Calculated properties

1. Zn2ScAlS5 (R3m): optB86b-vdW density 3.34 g/cm³, energy above competing phases 95 meV/atom
2. Mn3Ge5 (P-4n2): r²SCAN density 7.28 g/cm³
3. NbCs2I6 (Fm-3m), -2.4% biaxial strain parallel to (110): r²SCAN density 4.836 g/cm³, mean distance to the nearest neighbour 3.074 Å, shortest distance from Cs to its first shell of neighbours 4.023 Å, longest distance from Cs to its first shell of neighbours 4.203 Å, strain normal to the (110) plane 2.008 %
4. CoFeSi (F-43m): r²SCAN density 6.20 g/cm³, energy above competing phases 249 meV/atom, cohesive energy 4.83 eV/atom, states at Fermi level 0.28 per eV per atom